Calculated properties

When erbium incorporated on the calcium sublattice in CaSeO₄ (I4₁/a, tetragonal) (in equilibrium with the phases into which the crystal would decompose) is calculated with r²SCAN with HSE06 band edges (remark: further charges may be stable), the defect formation energy E^f for a mid-gap Fermi level is 0.51 eV. When a copper interstitial in sulvanite-type Cu₃TaTe₄ (in the growth that favours it most) is calculated with r²SCAN+rVV10 with HSE06 band edges, the defect formation energy E^f for a mid-gap Fermi level is 0.86 eV. When chlorine incorporated on the oxygen sublattice in Ba₅Pt₂O₉ (P321, trigonal) (site 6g at 0.18 0.49 0.03, in the growth that favours it most) is calculated with r²SCAN with HSE06 band edges, the defect formation energy E^f for a mid-gap Fermi level is 2.41 eV. When a molybdenum-on-magnesium antisite defect in majindeite (Mg₂Mo₃O₈) (site 2b at 1/3 2/3 0.39, in the growth that favours it most) is calculated with r²SCAN with HSE06 band edges (remark: further charges may be stable), the defect formation energy E^f for a mid-gap Fermi level is 0.35 eV. We ran r²SCAN with HSE06 band edges on lithium incorporated on the zinc sublattice in Mg₂ZnO₃ (P3̄m1, trigonal) (in the growth that favours it most) (remark: further charges may be stable) and found that its defect formation energy E^f for a mid-gap Fermi level is -0.66 eV. When fluorine incorporated on the oxygen sublattice in Pb₂ZrTiO₆ (P4mm, tetragonal) (site 1b at 0.5 0.5 0.85, in the growth that favours it most) is calculated with r²SCAN with HSE06 band edges (remark: further charges may be stable), the defect formation energy E^f for a mid-gap Fermi level is -0.22 eV. We ran r²SCAN with HSE06 band edges on Nd on Ge's site in Ge3N4 (P31c) (site 6c at 0.08 0.51 0, in equilibrium with the phases into which the crystal would decompose) and found that its defect formation energy E^f for a mid-gap Fermi level is 3.78 eV. When Rh on Na's site in O3-NaRhO2 (R-3m) (in the growth that favours it most) is calculated with r²SCAN with HSE06 band edges (remark: further charges may be stable), the defect formation energy E^f for a mid-gap Fermi level is 2.35 eV. We ran r²SCAN with HSE06 band edges on oxygen incorporated on the nitrogen sublattice in chalcopyrite BeGeN₂ (in equilibrium with the phases into which the crystal would decompose) and found that its defect formation energy E^f for a mid-gap Fermi level is 1.69 eV. When a tellurium-on-bismuth antisite defect in BiIn₃Te₆ (P2₁/m, monoclinic) (in the growth that favours it most) is calculated with r²SCAN+rVV10 with HSE06 band edges (remark: further charges may be stable), the defect formation energy E^f for a mid-gap Fermi level is 0.12 eV. We ran r²SCAN+rVV10 with HSE06 band edges on N on S's site in Cd3TeS2 (Fdd2) (site 8a at 0 0 0.64, in the growth that favours it most) (remark: further charges may be stable) and found that its defect formation energy E^f for a mid-gap Fermi level is 2.74 eV. We ran r²SCAN with HSE06 band edges on fluorine incorporated on the oxygen sublattice in Sb₂O₃ (Pccn, orthorhombic) (site 4c at 0.25 0.25 0.52, in the growth that favours it most) and found that its defect formation energy E^f for a mid-gap Fermi level is -0.12 eV. When N on S's site in CdS (P63mc) (site 2b at 1/3 2/3 0.44, in the growth that favours it most) is calculated with r²SCAN+rVV10 with HSE06 band edges, the defect formation energy E^f for a mid-gap Fermi level is 3.01 eV. We ran r²SCAN+rVV10 with HSE06 band edges on a vacant sulfur site in Mg₃Se₂S (Cc, monoclinic) (in the growth that favours it most) and found that its defect formation energy E^f for a mid-gap Fermi level is 1.43 eV. We ran r²SCAN+rVV10 with HSE06 band edges on potassium incorporated on the barium sublattice in BaCu₂GeSe₄ (P3₁21, trigonal) (in the growth that favours it most) and found that its defect formation energy E^f for a mid-gap Fermi level is -0.09 eV. We ran r²SCAN with HSE06 band edges on a lithium interstitial defect in wurtzite BP (in the growth that favours it most) and found that its defect formation energy E^f for a mid-gap Fermi level is 2.25 eV. We ran r²SCAN with HSE06 band edges on magnesium incorporated on the copper sublattice in Dy₃CuGeSe₇ (P6₃, hexagonal) (in the growth that favours it most) and found that its defect formation energy E^f for a mid-gap Fermi level is 0.78 eV. We ran r²SCAN with HSE06 band edges on oxygen incorporated on the phosphorus sublattice in α-ZnP₂ (P4₃2₁2, tetragonal) (site 8b at 0.01 0.02 0.37, in the growth that favours it most) and found that its defect formation energy E^f for a mid-gap Fermi level is 2.44 eV. We ran r²SCAN with HSE06 band edges on a lithium interstitial defect in Bi₂O₂(SO₄) (C2/c, monoclinic) (in the growth that favours it most) (remark: further charges may be stable) and found that its defect formation energy E^f for a mid-gap Fermi level is 1.20 eV. We ran r²SCAN with HSE06 band edges on sulfur incorporated on the arsenic sublattice in Ca₃Ge₂As₄ (P2₁/c, monoclinic) (site 4e at 0.0 0.56 0.75, in the growth that favours it most) (remark: further charges may be stable) and found that its defect formation energy E^f for a mid-gap Fermi level is 1.08 eV. We ran r²SCAN with HSE06 band edges on a vacant tellurium site in Cu₂TiTe₃ (C2/m, monoclinic) (site 4i at 0.42 0 0.64, in the growth that favours it most) (remark: further charges may be stable) and found that its defect formation energy E^f for a mid-gap Fermi level is 2.07 eV. When Cl vacancy in Cd2AsCl2 (P21/c) (site 4e at 0.42 0.2 0.92, in the growth that favours it most) is calculated with r²SCAN+rVV10 with HSE06 band edges, the defect formation energy E^f for a mid-gap Fermi level is 0.96 eV. We ran r²SCAN with HSE06 band edges on a hydrogen interstitial defect in brannerite-type CdV₂O₆ (C2/m, monoclinic) (in the growth that favours it most) and found that its defect formation energy E^f for a mid-gap Fermi level is -0.31 eV. We ran r²SCAN+rVV10 with HSE06 band edges on lanthanum incorporated on the barium sublattice in ordered BaSe₀.₅S₀.₅ (R3̄m, rhombohedral) (in the growth that favours it most) (remark: further charges may be stable) and found that its defect formation energy E^f for a mid-gap Fermi level is -0.98 eV.